* C2 N1 Re9 (P-62m, No. 189): DFT-r2SCAN unit-cell volume 147.6 Å³, number of formula units Z 1, volume per atom 12.30 Å³
* Ne1 S2 W1 (P-6m2, No. 187): r²SCAN+D4 cell volume (Z = 1) 77.28 Å³, volume per atom 19.32 Å³
* Sr2Ga3Al (Cm): DFT-PBEsol conventional cell volume 276.6 Å³, number of atoms in the cell 12
* Pd3 Pt2 Sr1 (P6/mmm, No. 191): DFT-r2SCAN cell volume V 112.0 Å³, number of formula units Z 1
* Mo6 Nb5 Zr1 (Immm, No. 71): DFT-r2SCAN cell volume (Z = 2) 406.6 Å³
* SrAg2S2 (I4/mmm): MS1 unit-cell volume (10 atoms) 215.0 Å³, volume per atom 21.50 Å³
* c-boron arsenide: DFT-PBEsol volume of the conventional unit cell 108.8 Å³, number of formula units Z 4, volume per atom 13.61 Å³
* Au1 Lu1 O2 (P63/mmc, No. 194): SevenNet-l3i5 (machine-learned potential) unit cell volume (8 atoms) 126.9 Å³, volume per atom 15.86 Å³